DFT results

Pt2NiSn (P4/mmm) | HSE06 | max abs(m) in Ni atomic spheres: 0.91 μB
CoSbSe (P2/m) | HSE06 | max abs(m) in Co atomic spheres: 0.46 μB